- I-42d CuBS2(110) on C2/m Al2O3(100): r2SCAN+rVV10 with HSE06 band edges VBO (film − the substrate) 1.58 eV, CBO (film − the substrate) -2.32 eV
- C₁₁H₁₁NO₃S [P1̄]: r2SCAN+SOC r2SCAN band gap with spin-orbit coupling 3.75 eV
- YAl₃N₄ [P4̄3m]: HSE06 calculated minimum vertical gap between the valence and conduction bands 4.40 eV
- cubic TiC: PBEsol bulk elastic modulus 267 GPa [lab value: bulk modulus 242 GPa (cubic, polycrystal, 293 K)]
- SbF₅ [I4/m]: r2SCAN+rVV10 shifted to the HSE06 gap long-wavelength refractive index 1.50, optical dielectric constant 2.24, refractive index at a wavelength of 589 nm 1.51, static electronic birefringence 0.039, birefringence Δn at 589 nm 0.041, constringence 70
- C₁₃H₁₇ClN₄O₄ [P2₁]: r2SCAN+rVV10 C 2p orbital occupancy per atom 2.6, occupied C 2p band center relative to the valence band maximum -5.32 eV, H 1s orbital occupancy per atom 0.7, occupied H 1s band center relative to the valence band maximum -5.37 eV, O 2p orbital occupancy per atom 4.7, occupied O 2p band center relative to the valence band maximum -3.55 eV
- LaP₅ [P2₁/m]: r2SCAN upper limit of the phonon spectrum 498 cm^-1, mean vibrational frequency 256 cm^-1, TD derived from the average phonon frequency 492 K, largest phonon DOS gap 65 cm^-1, zero-point energy (ZPE) 47.7 meV atom⁻¹, specific heat at constant volume at 298 K 0.437 J/g·K
- Ag₂HgSiS₄ [Pmn2₁]: HSE06 calculated minimum vertical gap between the valence and conduction bands 1.68 eV, calculated band gap including spin-orbit coupling 1.68 eV
- C₅H₁₀N₂O₅ [C2/c], at 1.5 GPa: HSE06+D3(BJ) calculated min. direct gap 6.353 eV
- PtGaSe₃ [P3̄m1], temperature: 300: r2SCAN+rVV10 maximum directional lattice thermal conductivity at room temperature from the Boltzmann transport equation with r2SCAN 34.65 W/m·K, mean κ_lat at room temperature with no phonon–isotope scattering (r2SCAN phonon BTE) 24.58 W/m·K, 4ph scattering rate Γ_4ph normalised by the total rate for heat-carrying modes at room temperature (BTE with r2SCAN force constants) 5.9 %, cutoff MFP giving half of the total lattice thermal conductivity at room temperature by the BTE with the r2SCAN meta-GGA 94.3 nm, r2SCAN phonon thermal conductivity in the a direction at room temperature from Boltzmann transport theory 34.65 W/m·K, b-axis κl at room temperature obtained by solving the BTE with the r²SCAN functional 34.65 W/m·K
- C12H12CoN8 [P21/c]: r2SCAN+rVV10 electron mass parallel to the c-axis 11 m₀, effective mass of electrons along the crystallographic b axis 16 m₀
- Hf₂CuIn [P4/mmm]: r2SCAN lightness in the CIE L*a*b* color space 76, CIELAB a* (+ red, − green) 2, color parameter b* 7, metric chroma C*ab 7
- BaInAs [P3m1]: PET-MAD-S 1.6 (machine-learned potential) (remark: without LO-TO splitting) highest optical phonon frequency at Γ 162 cm^-1
- Ba2CaAg3Sn4 [P-4m2]: r2SCAN resistivity × MFP, worst axis 56.9 ×10⁻¹⁶ Ω m²
- Na₆H₅Cl [C2/m]: r2SCAN+SOC valence-band spin-splitting energy 0.00 meV, k-linear spin-splitting coefficient of the valence band 0.00 eV Å, spin splitting of the conduction band 0.00 meV, conduction-band spin-splitting constant α 0.00 eV Å
- 1T-HfSe₂: r2SCAN+rVV10 axial strain εa (%) at a volume strain of 1% 0.14, percent change in lattice parameter c per 1% change in volume 0.71
- CrMn₃Ge [Cm]: r2SCAN Cr 3d projected DOS at the Fermi level (states/eV per Cr atom) 0.71, Mn 3d projected DOS at the Fermi level (states/eV per Mn atom) 0.59, Ge 4s projected DOS at the Fermi level (states/eV per Ge atom) 0.031, Ge 4p projected DOS at the Fermi level (states/eV per Ge atom) 0.30
- Ni3Pt2B2 [C2/m]: r2SCAN C46 -5.7 GPa
- CdAl₄Sb₄S [R3m], holes: HSE06+SOC maximum power factor per unit relaxation time (PF/τ) for Seebeck magnitudes ≥ 100 μV/K at room temperature 2.6 ×10¹⁰ W/(m K² s), maximum power factor per unit relaxation time (PF/τ) for Seebeck magnitudes ≥ 100 μV/K at 600 K 4.9 ×10¹⁰ W/(m K² s), maximum power factor per unit relaxation time (PF/τ) for Seebeck magnitudes ≥ 100 μV/K at 900 K 17 ×10¹⁰ W/(m K² s)
- La2ScAlS6 [P21/c], (001) surface, ending in half a plane of La2S2 over 2 S, ScAl, 2 S and La2S2: r2SCAN out-of-plane displacement of outer lanthanum atoms (positive away from the slab centre) -0.38 Å, out-of-plane displacement of outer sulfur atoms (positive away from the slab centre) 0.11 Å
- Ta₆W [C2/m]: r2SCAN lightness in the CIE L*a*b* color space 72, CIELAB a* (+ red, − green) 2, color parameter b* -1, metric chroma C*ab 3
- Mg₂Ti₄CN [P3̄m1]: r2SCAN lightness in the CIE L*a*b* color space 73, CIELAB a* (+ red, − green) 1, color parameter b* 4, metric chroma C*ab 4
- ordered Mg₀.₅Zn₀.₅O [P6₃mc], at 3 GPa: r2SCAN V/N 12 A^3/atom
- V₅Cr₄Fe [P4/mmm]: r2SCAN average Bader charge of V 0.52 e, average Bader charge of Cr -0.43 e, average Bader charge of Fe -0.87 e
- Fr₂TlAgI₆ [Fm3̄m]: r2SCAN+rVV10 plasma frequency 1.65 eV, rms band velocity at the Fermi level 3.76 ×10⁵ m/s, product of electrical resistivity ρ and carrier mean free path λ 74.6 ×10⁻¹⁶ Ω m²
- Y₅Pd₄Ag [P4/mmm]: r2SCAN bare conduction-electron plasma energy Ep 5.57 eV, lowest plasmon excitation energy 11.10 eV, quasi-static Q_LSPR (−ε1/ε2) at 633 nm 0.71, solar absorptance of an opaque sample 39 %, luminous transmittance of a 10 nm thick film 51 %, hyperbolic bandwidth 0.00 eV
- Ir₃Au [R3̄m], (0001) plane strained biaxially by +1%: TASK calculated bandgap 0.0 eV
- IrF6 [Pnma]: r2SCAN+rVV10 asymptotic Curie temperature -38 K [lab value: IrF6 (phase not stated): Curie-Weiss temperature -30 K (magnetic susceptibility)]
- C₈H₄F₄N₂O₄ [C2/c]: r2SCAN+rVV10 E_above_hull 535 meV atom⁻¹, cohesive energy (E_coh) 4.81 eV/atom, ρ 1.98 g/cm^3
- CaMg₂S₃ [C2/c]: PET-OMAD-S (machine-learned potential) ΔHf -1.7 eV/atom
- Ir₂AuBe₃ [P4/mmm]: r2SCAN bare conduction-electron plasma energy Ep 6.63 eV, minimum unscreened ħω_p over polarizations 5.33 eV, lowest plasmon excitation energy 23.34 eV, quasi-static Q_LSPR (−ε1/ε2) at 633 nm 0.35, solar absorptance of an opaque sample 37 %, luminous transmittance of a 10 nm thick film 38 %
- La₂PdGe₂ [C2/m]: r2SCAN C44 34.1 GPa, C55 43.2 GPa, C66 30.0 GPa, C15 -4.9 GPa, C25 -7.1 GPa, C35 -18.7 GPa